DFT results

Compound	Space group	Functional	Result	measured
Ba2PbCoO6	Fm-3m	r2SCAN+U	mass density 7.70 g/cm³; formation energy with respect to competing phases 127 meV atom⁻¹	-
orthorhombic BaMgTe₂	Pnma	r2SCAN+rVV10	mass density 4.77 g/cm³; formation energy with respect to competing phases 29 meV atom⁻¹; energy of cohesion 3.81 eV per atom	-
RbAu2As	I41/amd	r²SCAN	mass density 6.85 g/cm³; energy of cohesion 2.99 eV per atom	-
triclinic (SO₂)(SF₃)(SO₃F)	P1	r2SCAN+D4	mass density 2.32 g/cm³	-
monoclinic Pb₂HgO₂F₂	C2/m	rev-vdW-DF2	mass density 8.27 g/cm³	-
monoclinic manganese metasilicate	C2/c	r2SCAN+U	mass density 3.75 g/cm³; formation energy with respect to competing phases 0 meV atom⁻¹	MnSiO3 (rhodonite, P-1): density 3.7 g/cm³ (single crystal, natural gem crystal)
monoclinic Cs₂LiFe₂S₄	C2	r²SCAN	mass density 3.68 g/cm³; formation energy with respect to competing phases -4 meV atom⁻¹; energy of cohesion 3.83 eV per atom	-
CsCl-type MgPd	-	r²SCAN	mass density 6.91 g/cm³; energy of cohesion 3.62 eV per atom; density of states at the Fermi energy 0.399 per eV per atom	-
tetragonal SrPt₂GeSi	I4mm	r²SCAN	mass density 9.98 g/cm³; energy of cohesion 5.20 eV per atom; density of states at the Fermi energy 0.49 per eV per atom	-
trigonal ZrNbC₂	P-3m1	GGA-PBEsol	mass density 6.934 g/cm³; mean NN distance 2.299 angstrom; cell length a 3.196 angstrom; lattice parameter c 5.636 angstrom; mean distance d_avg of the 6 nearest atoms from the Zr site 2.370 angstrom	-
monoclinic PrAsOS₂	P2₁/c	GGA-PBE	mass density 4.27 g/cm³; formation energy with respect to competing phases -15 meV atom⁻¹	-
orthorhombic Cs₂AgCuO₄	Amm2	r²SCAN	mass density 4.49 g/cm³; formation energy with respect to competing phases 9 meV atom⁻¹; energy of cohesion 3.38 eV per atom	-
hexagonal PrPdSb	P6₃mc	r²SCAN	mass density 8.27 g/cm³; formation energy with respect to competing phases 12 meV atom⁻¹; density of states at the Fermi energy 0.22 per eV per atom	-
orthorhombic LiCu₂O₃	Immm	r²SCAN	mass density 5.77 g/cm³; energy of cohesion 4.06 eV per atom	-
monoclinic CsMn₂Au₄Zn₂	C2/m	r²SCAN	mass density 9.68 g/cm³; energy of cohesion 2.90 eV per atom; density of states at the Fermi energy 0.31 per eV per atom	-
CsBaP7	P21/m	r2SCAN+rVV10	mass density 2.93 g/cm³; formation energy with respect to competing phases 21 meV atom⁻¹; energy of cohesion 3.67 eV per atom	-
hexagonal LaRhSn	P-62m	r²SCAN	mass density 8.66 g/cm³; energy of cohesion 5.15 eV per atom; density of states at the Fermi energy 0.83 per eV per atom	-
InScAl2N4	R-3m	GGA-PBEsol	mass density 5.549 g/cm³; mean NN distance 2.124 angstrom; cell length a 3.054 angstrom; lattice parameter c 29.99 angstrom; mean distance d_avg of the 6 nearest atoms from the In site 2.283 angstrom	-
cubic Ba₂ScOsO₆	Fm-3m	r²SCAN	mass density 7.41 g/cm³; formation energy with respect to competing phases -121 meV atom⁻¹; energy of cohesion 6.12 eV per atom	-
orthorhombic K₂ZnSiTe₄	C222	r²SCAN	mass density 4.36 g/cm³; formation energy with respect to competing phases 62 meV atom⁻¹; energy of cohesion 2.80 eV per atom	-
PtRh2O4	R-3m	r2SCAN+rVV10	mass density 9.61 g/cm³; formation energy with respect to competing phases 113 meV atom⁻¹; energy of cohesion 4.91 eV per atom; density of states at the Fermi energy 0.55 per eV per atom	-
triclinic NbSe₂Cl₂	P-1	r2SCAN+rVV10	mass density 4.53 g/cm³; formation energy with respect to competing phases -8 meV atom⁻¹; energy of cohesion 4.13 eV per atom	-
monoclinic KSbB₂O₆	Cc	GGA-PBE	mass density 3.56 g/cm³; energy of cohesion 5.50 eV per atom	-
rhombohedral Mn₅Sb₂O₁₂	R-3	r²SCAN	mass density 5.65 g/cm³; formation energy with respect to competing phases 32 meV atom⁻¹; energy of cohesion 4.78 eV per atom	-